Simulation summary

Formula & Symmetry & Theory & Net magnetic moment [μB/formula unit] \\
\hline
SrSiS3 & P212121 & r²SCAN+rVV10 & 0.00 \\
tetragonal Zr$_5$MnSb$_9$ & P4/n & GGA-PBE & 0.00 \\